First-principles data

tetragonal NiRh2InC (P4/mmm, tetragonal) was studied in r²SCAN, where its hull distance equals 87 meV atom⁻¹, its cohesive energy equals 5.24 eV/atom, its DOS(EF) equals 0.65 per eV per atom, its unrenormalized Sommerfeld coefficient γ0 equals 7.65 mJ/(mol K²) and its crystallographic density Dx equals 10.08 g/cm³.

Within r2SCAN+DMFT at 600 K with a fixed double counting, hexagonal Ti2CAs (P63/mmc, hexagonal) is found to have a magnetic-ion share of the DMFT DOS at the gap edge where that share is smaller (0 if gapless or if a wide band sets the gap) of 0.00 % and an electronic heat capacity coefficient by DMFT of 6.76 mJ/(mol K²).

tetragonal La2NiPt3Ge4 (P-4m2, tetragonal) was studied in r²SCAN, where its hull distance equals 9 meV atom⁻¹, its cohesive energy equals 5.46 eV/atom, its DOS(EF) equals 0.58 per eV per atom, its unrenormalized Sommerfeld coefficient γ0 equals 13.6 mJ/(mol K²), its crystallographic density Dx equals 10.59 g/cm³ and its formation energy E_f calculated with spin–orbit coupling (SOC) equals -0.941 eV/atom.

BiCd2ZrO6 (R3) was studied in r²SCAN, where its hull distance equals 75 meV atom⁻¹, its cohesive energy equals 4.60 eV/atom, its DOS(EF) equals 0.17 per eV per atom, its unrenormalized Sommerfeld coefficient γ0 equals 3.9 mJ/(mol K²), its crystallographic density Dx equals 7.50 g/cm³ and its formation energy E_f calculated with spin–orbit coupling (SOC) equals -1.835 eV/atom.

orthorhombic AlSiP3 (Pnma, orthorhombic) was studied in r²SCAN, where its phonon contribution to the entropy (T = 50 K) equals 3.5 J/(mol K), its phonon contribution to the entropy (T = 100 K) equals 19.5 J/(mol K), its phonon contribution to the entropy (T = 200 K) equals 62.5 J/(mol K), its phonon contribution to the entropy (T = 298 K) equals 100.0 J/(mol K), its phonon contribution to the entropy (T = 600 K) equals 178.5 J/(mol K) and its phonon contribution to the entropy (T = 1000 K) equals 240.0 J/(mol K).

tetragonal FeCo2In4 (I4/mmm, tetragonal) was studied in PBEsol+DMFT, where its electronic specific-heat coefficient γ equals 28.434 mJ/(mol K²).

Ca2ZnO3 (Cmc21) was studied in r²SCAN, where its phonon contribution to the entropy (T = 50 K) equals 7.2 J/(mol K), its phonon contribution to the entropy (T = 100 K) equals 30.0 J/(mol K), its phonon contribution to the entropy (T = 200 K) equals 82.8 J/(mol K), its phonon contribution to the entropy (T = 298 K) equals 128.4 J/(mol K), its phonon contribution to the entropy (T = 600 K) equals 222.6 J/(mol K) and its phonon contribution to the entropy (T = 1000 K) equals 296.4 J/(mol K).

Within PBEsol+DMFT, CrRh3 (Pm-3m) is found to have an electronic specific-heat coefficient γ of 29.836 mJ/(mol K²).

Within r²SCAN, monoclinic Y2V4Ga3C3 (C2/c, monoclinic) is found to have a hull distance of 53 meV atom⁻¹, a cohesive energy of 5.50 eV/atom, a DOS(EF) of 0.59 per eV per atom, an unrenormalized Sommerfeld coefficient γ0 of 16.6 mJ/(mol K²) and a crystallographic density Dx of 6.23 g/cm³.

Within r2SCAN+rVV10, trigonal Cs3Sn2Br9 (P-3m1, trigonal) is found to have a hull distance of 12 meV atom⁻¹, a cohesive energy of 3.02 eV/atom, a DOS(EF) of 0.02 per eV per atom, an unrenormalized Sommerfeld coefficient γ0 of 0.8 mJ/(mol K²), a crystallographic density Dx of 4.55 g/cm³ and a formation energy E_f calculated with spin–orbit coupling (SOC) of -1.406 eV/atom.

Within r²SCAN, Sr3Cu2Ga4 (C2/m) is found to have a hull distance of 51 meV atom⁻¹, a cohesive energy of 3.11 eV/atom, a DOS(EF) of 0.43 per eV per atom, an unrenormalized Sommerfeld coefficient γ0 of 9.18 mJ/(mol K²) and a crystallographic density Dx of 5.04 g/cm³.

rhombohedral IrNi (R-3m, rhombohedral) was studied in PBEsol+DMFT, where its electronic specific-heat coefficient γ equals 10.240 mJ/(mol K²).

tetragonal Zr2CoNiSb2 (I-42d, tetragonal) was studied in PBEsol+DMFT, where its electronic specific-heat coefficient γ equals 8.424 mJ/(mol K²).

Within r2SCAN+rVV10, orthorhombic GeS2 (Ibam, orthorhombic) is found to have a phonon contribution to the entropy (T = 50 K) of 14.1 J/(mol K), a phonon contribution to the entropy (T = 100 K) of 33.9 J/(mol K), a phonon contribution to the entropy (T = 200 K) of 66.6 J/(mol K), a phonon contribution to the entropy (T = 298 K) of 91.2 J/(mol K), a phonon contribution to the entropy (T = 600 K) of 139.8 J/(mol K) and a phonon contribution to the entropy (T = 1000 K) of 177.3 J/(mol K). When GeS2 (phase not stated) is measured, the standard entropy is 87.4 J/(mol K) (298 K).

trigonal IrPdPt (P3m1, trigonal) was studied in r²SCAN, where its hull distance equals 94 meV atom⁻¹, its cohesive energy equals 5.57 eV/atom, its DOS(EF) equals 1.52 per eV per atom, its unrenormalized Sommerfeld coefficient γ0 equals 10.77 mJ/(mol K²), its crystallographic density Dx equals 18.54 g/cm³ and its formation energy E_f calculated with spin–orbit coupling (SOC) equals 0.055 eV/atom.

Within r²SCAN, Zr2Pd4ZnAl (P-3m1) is found to have a hull distance of 15 meV atom⁻¹, a cohesive energy of 4.87 eV/atom, a DOS(EF) of 0.61 per eV per atom, an unrenormalized Sommerfeld coefficient γ0 of 11.60 mJ/(mol K²) and a crystallographic density Dx of 8.55 g/cm³.

Rb3K2IrO6 (C2/m) was studied in r²SCAN, where its hull distance equals 0.0 meV atom⁻¹, its cohesive energy equals 3.66 eV/atom, its DOS(EF) equals 0.59 per eV per atom, its unrenormalized Sommerfeld coefficient γ0 equals 16.8 mJ/(mol K²), its crystallographic density Dx equals 4.85 g/cm³ and its formation energy E_f calculated with spin–orbit coupling (SOC) equals -1.323 eV/atom.

Within PBEsol+DMFT, Zr2VS4Te2 (Cm) (+3% shear strain between [010] and [001]) is found to have an electronic specific-heat coefficient γ of 39.258 mJ/(mol K²).

Within r²SCAN, orthorhombic Sc2Rh2In (Immm, orthorhombic) is found to have a hull distance of 113 meV atom⁻¹, a cohesive energy of 5.09 eV/atom, a DOS(EF) of 0.64 per eV per atom, an unrenormalized Sommerfeld coefficient γ0 of 7.50 mJ/(mol K²) and a crystallographic density Dx of 7.32 g/cm³.

Within PBEsol+DMFT, tetragonal Ti3TaRu3Co (P4mm, tetragonal) is found to have an electronic specific-heat coefficient γ of 23.080 mJ/(mol K²).

Within r²SCAN, orthorhombic ZrV6Ga6 (Immm, orthorhombic) is found to have a hull distance of 96 meV atom⁻¹, a cohesive energy of 4.21 eV/atom, a DOS(EF) of 0.55 per eV per atom, an unrenormalized Sommerfeld coefficient γ0 of 16.8 mJ/(mol K²) and a crystallographic density Dx of 6.68 g/cm³.

Hf2Ir5Be2Al (P4/mbm) was studied in r2SCAN, quasi-harmonic to first order, at constant pressure, with the electrons' part, if any, where its heat capacity at constant pressure at 300 K (r2SCAN) equals 220 J/(mol K).

Within r²SCAN, orthorhombic La3Cu4Sn4 (Immm, orthorhombic) is found to have a hull distance of 7 meV atom⁻¹, a cohesive energy of 4.26 eV/atom, a DOS(EF) of 0.25 per eV per atom, an unrenormalized Sommerfeld coefficient γ0 of 6.5 mJ/(mol K²), a crystallographic density Dx of 7.55 g/cm³ and a formation energy E_f calculated with spin–orbit coupling (SOC) of -0.586 eV/atom.

trigonal TiNbAs2 (P-3m1, trigonal) was studied in r²SCAN, where its hull distance equals 83 meV atom⁻¹, its cohesive energy equals 5.06 eV/atom, its DOS(EF) equals 0.46 per eV per atom, its unrenormalized Sommerfeld coefficient γ0 equals 4.32 mJ/(mol K²) and its crystallographic density Dx equals 6.79 g/cm³.